DFT results

Sc3Rh2In3 [P-62m]; PET-OMAD-S (machine-learned potential); minimum optical phonon frequency ω_min at the Γ point (imaginary modes negative) 100.1 cm-1
GaAl5P5Sb [P3m1]; GFN1-xTB (tight binding); minimum optical phonon frequency ω_min at the Γ point (imaginary modes negative) 25.77 cm-1
ZrPdNiGe [F-43m]; HSE06; minimum optical phonon frequency ω_min at the Γ point (imaginary modes negative) 76.86 cm-1
B19 VPt [Pmma], +1.5% uniaxial strain along [001]; r2SCAN; minimum optical phonon frequency ω_min at the Γ point (imaginary modes negative) 84.37 cm-1